Ge3 Se1 Te2 (P3̄m1) was studied in r2SCAN+rVV10, where its calculated least direct gap equals 0.15 eV and its calculated band gap with spin-orbit coupling equals 0.00 eV.
Within HSE06 hybrid DFT, Br1 Cl4 Na5 (R3̄m) is found to have a calculated least direct gap of 5.53 eV, a calculated band gap with spin-orbit coupling of 5.34 eV and a calculated least direct gap with spin-orbit coupling of 5.34 eV.
Within r2SCAN meta-GGA, Li1 O8 W2 Y1 (P2/c) is found to have a calculated least direct gap of 4.17 eV.
Mg1 N4 Si1 W1 (R3̄) was studied in HSE06 hybrid DFT, where its calculated least direct gap equals 2.85 eV.